Computed values

formula; space group; functional; result
tetragonal CaMgCu₂; No. 123; PET-OMat-S (machine-learned potential); cell volume V (Z = 1) 75.74 Å³
Ni7Pd2B8; C2/m; DFT-r2SCAN; "cell volume V 595.7 Å³; number of formula units Z 4"
greenockite (cadmium(II) sulfide); -; DFT-PBE; cell volume V (4 atoms) 104.4 Å³
tetragonal NaMg₄TlGa₂; No. 140; DFT-r2SCAN; cell volume V (32 atoms) 712.6 Å³
monoclinic Nb₃AsP₂; No. 8; DFT-PBEsol; cell volume V (Z = 4) 386.1 Å³
orthorhombic Ag₂GeTe₃; No. 36; DFT-PBEsol; "cell volume V (24 atoms) 727.0 Å³; volume per atom 30.29 Å³"
orthorhombic TcRhSi₂; No. 31; DFT-r2SCAN; "cell volume V 109.4 Å³; number of atoms in the cell 8; volume per atom 13.68 Å³"
ScInV2O8; P-3m1; PBE+U; "cell volume V 171.6 Å³; number of formula units Z 1"
orthorhombic Ba₄FeTaO₈; No. 65; r2SCAN+U; "cell volume V 443.0 Å³; number of formula units Z 2"
cubic MnAuIn; No. 216; DFT-r2SCAN; "cell volume V 256.4 Å³; number of formula units Z 4"
monoclinic MnSnVO₆; No. 14; r2SCAN+U+rVV10; "cell volume V 386.3 Å³; number of formula units Z 4"
monoclinic Zn₂Ge₂TeSe; No. 6; DFT-HSE06; "cell volume V 130.2 Å³; number of formula units Z 1"